Simulation summary

PET-MAD-S 1.6 (machine-learned potential) gives MoWO₆ in P4/nmm a volume of the conventional unit cell (16 atoms) of 225.3 Å³.